Calculated properties

Compound	Space group	Case	Method	Remark	Result
Bi2Se2S	R-3m	-	HSE06 + spin-orbit coupling	-	intrinsic carrier density at 300 K 7.6e+16 cm^-3; intrinsic carrier density at 600 K 1.2e+18 cm^-3; intrinsic carrier density at 900 K 5.6e+18 cm^-3
PtSn5	I4/mcm	-	r2SCAN	-	number of electrons in occupied 5d states per Pt atom 9.0; occupied Pt 5d band centre relative to E_F -3.82 eV; number of electrons in occupied 5s states per Sn atom 1.6; occupied Sn 5s band centre relative to E_F -6.82 eV; number of electrons in occupied 5p states per Sn atom 2.4; occupied Sn 5p band centre relative to E_F -3.48 eV
Na5Pr4Si4O16F	I-4	interstitial H, in the growth that favours it most	r2SCAN with HSE06 band edges	-	formation energy in the +1 charge state with the Fermi level at the valence band maximum -1.83 eV; formation energy in the 0 charge state with the Fermi level at the valence band maximum 3.08 eV; formation energy in the -1 charge state with the Fermi level at the valence band maximum 6.35 eV
hexagonal Sb2Te	-	dilute solid solution of lanthanum	r2SCAN+rVV10	it replaces Sb	enthalpy of solution at saturation 1.00 eV; volume change 12.1 Å³ per solute atom
Se8TaZr3	P-3m1	-	r2SCAN+D4	-	barrier height for layer gliding 2.14 meV Å⁻²; interlayer sliding barrier (at the harder gap if there are two) 2.14 meV Å⁻²
BaHf(BO3)2	R-3c	-	HSE06	-	computed lowest direct bandgap 6.59 eV; bandgap calculated with spin–orbit coupling (SOC) 6.59 eV
AuLaMg2Pt	I4mm	-	r2SCAN	-	imaginary part of the interband dielectric function at 3 eV 7.7; imaginary part of the interband dielectric function at 5 eV 5.7
Ca2Mg5Y	I4/mmm	-	PET-OMAD-S (machine-learned potential)	-	c44 29.92 GPa; VRH Poisson's ratio 0.278; aggregate compressional wave velocity V_P 4.842 km s⁻¹; transverse sound velocity v_t of the polycrystalline aggregate 2.687 km s⁻¹; Debye temperature from elastic constants 297.4 K
Ti5Mn4Au	P4/mmm	-	r2SCAN + spin-orbit coupling	-	spin magnetization 0.17 T
MgTe3Zn2	Cc	-	r2SCAN+rVV10 and r2SCAN	signs depend on the cell's orientation	e11 0.02 C m⁻²; e12 -0.02 C m⁻²; e13 0.00 C m⁻²; e15 0.01 C m⁻²; e24 0.01 C m⁻²; e26 -0.02 C m⁻²
Ba2IrO4	I4/mmm	-	r2SCAN	-	volume 15.4 Å³/atom
inverse spinel nickel gallate	P4122	-	r2SCAN+U	-	distance to the convex hull 0.0 meV atom⁻¹; volumetric mass density 6.16 g/cm3
KPuSe4	P4/nbm	-	r2SCAN+rVV10	-	computed lowest direct bandgap 0.61 eV; bandgap calculated with spin–orbit coupling (SOC) 0.37 eV
Si(111) with a WB overlayer	-	-	r2SCAN	-	interfacial energy γ 1.75 J/m^2
Rb3NaU3S8	R-3m	-	r2SCAN+rVV10	-	m_e* 4.30 m_0
jarosite-type Fe3H6KO14Se2	-	-	r2SCAN+U shifted to the HSE06 gap	-	lowest photon energy with direct absorption coefficient α_dir ≥ 1 μm⁻¹ 3.53 eV; computed energy difference ΔE (absorption onset minus band gap) 0.26 eV; lowest photon energy with direct absorption coefficient α_dir ≥ 10 μm⁻¹ 4.34 eV; linear absorption coefficient (direct transitions, 589 nm) 0.00 per μm; η_max of an ideal 0.5 μm thick solar cell (direct transitions only) 1.0 %
Ru4TaTi3	Pmmm	-	r2SCAN	-	density of states at the Fermi level with spin-orbit coupling 0.29 per eV per atom; cohesive energy including spin-orbit coupling 6.47 eV per atom
InLa5Mg4	P4/mmm	-	r2SCAN	-	La 5d projected DOS at the Fermi level (states/eV per La atom) 1.49; La 4f projected DOS at the Fermi level (states/eV per La atom) 0.12; In 5s projected DOS at the Fermi level (states/eV per In atom) 0.035; In 5p projected DOS at the Fermi level (states/eV per In atom) 0.68
CsCuK4O2Se	P4/mmm	+0.75% [001] uniaxial strain	r2SCAN	-	volume 29.2 Å³/atom
As4Mg2SiSn	I-4	(100) biaxial strain, ε = -1%	HSE06	-	volume 25.1 Å³/atom
CaGaLa2O	P4/mmm	-	r2SCAN	-	perceptual lightness L* 78; CIELAB a* 1; colour coordinate b* 4; C* (CIELAB color) 5
C18H15Cl3O2	P-1	-	r2SCAN+rVV10	-	distance to the convex hull 191 meV atom⁻¹; cohesive energy of the solid 4.99 eV per atom; volumetric mass density 1.51 g/cm3
P41212 TeO2(100) on I41/a ZrGeO4(001)	-	-	r2SCAN+rVV10	-	ideal work of separation 0.529 J/m^2; shortest film–substrate distance 2.13 Å; interface dipole -0.584 eV
Al3Mg2S8Ti	R-3m	for T = 300 K	r2SCAN	-	κ_ph ∥ a 7.5 W/m·K; b-axis lattice thermal conductivity 7.5 W/m·K; κ_lat (c axis) 7.4 W/m·K
BiKSe2	R-3m	(10-11)-oriented surface, outermost layer a half layer of K, subsurface Se, from the bulk band edges	r2SCAN+rVV10	-	surface ionisation energy 4.45 eV
TaRuP	Pnma	-	r2SCAN + spin-orbit coupling	The undoped crystal's own electrons and holes change the coefficient by 10 μV/K or more up to 10²¹ per cm³ at 300 K, up to 10²¹ at 600 K and up to 10²¹ at 900 K, and the second set's often at heavier doping and lower temperature too. Those values, of which some even have their sign reversed, hang on the overlap, and on giving electrons and holes the same relaxation time. r2SCAN can close a real gap. HSE06 gives these bands no gap	relaxation-time-normalized electrical conductivity of the undoped crystal parallel to the a axis at 300 K 96 ×10¹⁸ per Ω m s; relaxation-time-normalized electrical conductivity of the undoped crystal parallel to the a axis at 600 K 95 ×10¹⁸ per Ω m s; relaxation-time-normalized electrical conductivity of the undoped crystal parallel to the a axis at 900 K 94 ×10¹⁸ per Ω m s; undoped conductivity σ along lattice vector b divided by scattering time τ at 300 K 91 ×10¹⁸ per Ω m s; undoped conductivity σ along lattice vector b divided by scattering time τ at 600 K 92 ×10¹⁸ per Ω m s; undoped conductivity σ along lattice vector b divided by scattering time τ at 900 K 95 ×10¹⁸ per Ω m s
Ag3Pd2Y3	P-62m	-	r2SCAN	-	main component V_zz of the EFG tensor at Ag 9.36 ×10²¹ V/m²; Ag-site field-gradient asymmetry parameter 0.27
orthorhombic FeAl3Si2(001)/tetragonal CdZnTe2(112) [zincblende (110)], lattice match 4	-	-	r2SCAN+rVV10	this method failed a lab check: work of separation	ideal work of separation 1.23 J/m^2
Ga3IrLa3Si2	P-62m	-	r2SCAN	-	density of states at the Fermi level 0.27 per eV per atom
NP3S4Y8	R-3m	-	r2SCAN	-	computed E_gap 0.00 eV
MgO6RuSr2	Fm-3m	-	r2SCAN	-	density of states at the Fermi level 0.33 per eV per atom
BaGe2O4	P212121	-	r2SCAN	-	ΔH_f -2.13 eV per atom